tin monosulfide (SnS) [P2₁2₁2₁] was studied in r2SCAN+rVV10 (remark: without LO-TO splitting), where its maximum zone-center phonon frequency (no LO-TO splitting) equals 283 cm-1.
Hf2FeIr [P4/mmm] was studied in MACE-MPA-0 (machine-learned potential) (remark: without LO-TO splitting), where its maximum zone-center phonon frequency (no LO-TO splitting) equals 135 cm-1.
LaGeN₂F [Cmcm] was studied in HSE06 (remark: without LO-TO splitting), where its maximum zone-center phonon frequency (no LO-TO splitting) equals 992 cm-1.
BaRhAl4Si2 [P4/mmm] was studied in HSE06 (remark: without LO-TO splitting), where its maximum zone-center phonon frequency (no LO-TO splitting) equals 417 cm-1.
ordered Ba₀.₅Sr₀.₅Te [R3̄m] was studied in MACE-MPA-0 (machine-learned potential) (remark: without LO-TO splitting), where its maximum zone-center phonon frequency (no LO-TO splitting) equals 125 cm-1.
AlInSbBi [Pmm2] ((010) in-plane biaxial strain of -2.4%) was studied in PET-OMAD-S+D3(BJ) (machine-learned potential) (remark: without LO-TO splitting), where its maximum zone-center phonon frequency (no LO-TO splitting) equals 318 cm-1.
Within r2SCAN, SrGa₂P₂ [P6₃/mmc] (remark: without LO-TO splitting) is found to have a maximum zone-center phonon frequency (no LO-TO splitting) of 320 cm-1.
Within MACE-MPA-0 (machine-learned potential), TiHf₂NbO₈ [Cmmm] (remark: without LO-TO splitting) is found to have a maximum zone-center phonon frequency (no LO-TO splitting) of 683 cm-1.
WNbS₂Se₂ [P3m1] was studied in r2SCAN+D3(BJ) (remark: without LO-TO splitting), where its maximum zone-center phonon frequency (no LO-TO splitting) equals 405 cm-1.
AgCoNi₂ [Imm2] was studied in PET-OMat-S (machine-learned potential) (remark: without LO-TO splitting), where its maximum zone-center phonon frequency (no LO-TO splitting) equals 274 cm-1.
Within PBEsol, CV₂ [P3̄m1] (uniaxial strain ε = +2% along [0001]) (remark: without LO-TO splitting) is found to have a maximum zone-center phonon frequency (no LO-TO splitting) of 698 cm-1.
AlBP₂ [P3m1] (cell parameters taken from GaBP₂) was studied in PBEsol (remark: without LO-TO splitting), where its maximum zone-center phonon frequency (no LO-TO splitting) equals 742 cm-1.